DFT results

AgMg₃₁O₃₂ (P4/mmm) by r2SCAN0 => unit cell volume (Z = 1) 590.1 Å³
PdSrTl₂ (Cmcm) by r2SCAN meta-GGA => unit cell volume (Z = 4) 413.8 Å³, volume per atom 25.86 Å³
PbHfN2 (P3m1) by PET-MAD-S 1.6+D3(BJ) (machine-learned potential) => unit cell volume 76.68 Å³, number of atoms in the cell 4
Nb₃O₉Sr₄ (Immm) by r2SCAN+rVV10 => unit cell volume 462.1 Å³, number of atoms in the cell 32
Al₂HfO₆Pb (P4/mmm) by MACE-MPA-0+D3(BJ) (machine-learned potential) => unit cell volume 103.0 Å³, number of formula units Z 1
CsSbO2 (C2/c) by SevenNet-l3i5+D3(BJ) (machine-learned potential) (remark: doubtful: it relaxed to a cell whose proportions differ from the given one's by over 8%) => unit cell volume (16 atoms) 379.2 Å³
In₂La₂Zn₃ (C2/m) by r2SCAN meta-GGA => unit cell volume 333.2 Å³, number of formula units Z 2
NpO₆Ti₂ (C2/m) by r2SCAN meta-GGA => unit cell volume 222.8 Å³, number of formula units Z 2, volume per atom 12.38 Å³
PrIrGe2 (Immm) by r2SCAN meta-GGA => unit cell volume 642.9 Å³, number of atoms in the cell 32, volume per atom 20.09 Å³
BaGaPd (C2/m) by r2SCAN meta-GGA => unit cell volume (Z = 4) 331.6 Å³, volume per atom 27.63 Å³
AlPd₂SrZn (I4̄m2) by r2SCAN meta-GGA => unit cell volume 200.1 Å³, number of formula units Z 2, volume per atom 20.01 Å³
Al₂TiZr (P4mm) by HSE06 hybrid DFT => unit cell volume 71.41 Å³, number of atoms in the cell 4
Cs₅P₅Se₁₂ (P4̄) by GGA-PBEsol => unit cell volume 1439 Å³, number of formula units Z 2
Cu₂GdO₈Y₃ (Amm2) by r2SCAN meta-GGA => unit cell volume (Z = 2) 347.2 Å³
FeNbP (Pnma) by HISS => unit cell volume 145.9 Å³, number of formula units Z 4
SnPbGe3Si3 (Pm) by MACE-MPA-0 (machine-learned potential) => unit cell volume 201.4 Å³, number of atoms in the cell 8, volume per atom 25.18 Å³